Simulation summary

According to GGA-PBEsol, CoCuAl4 in C2/m has a unit cell volume of 159.7 Å³ and a number of atoms in the cell of 12.